First-principles data

When O6 Pb1 Sr1 Te1 [P312] is calculated with PBEsol, the lowest optical phonon frequency at Γ (imaginary shown as negative) is 85.96 cm-1, the ⟨ε$_∞$⟩ is 3.972, the mean κ$_{lat}$ (T = 300 K) is 4.534 W/(m·K), the lattice contribution to the thermal conductivity normal to the c axis at 300 K is 5.285 W/(m·K), the lattice contribution to the c-axis thermal conductivity at 300 K is 3.033 W/(m·K) and the Tr(κ$_L$)/3 at 300 K with zero isotopic mass variance is 4.554 W/(m·K).
When TaAg2Al3 [P4mm] is calculated with MACE-MPA-0 (machine-learned potential), the lowest optical phonon frequency at Γ (imaginary shown as negative) is 47.45 cm-1.
We ran LDA on Ag1 I3 [R$\bar{3}$m] and found that its lowest optical phonon frequency at Γ (imaginary shown as negative) is 36.37 cm-1.
We ran LDA on CuAl2-type In$_2$Cu (under +4.5% shear between [001] and [100]) and found that its lowest optical phonon frequency at Γ (imaginary shown as negative) is 72.76 cm-1.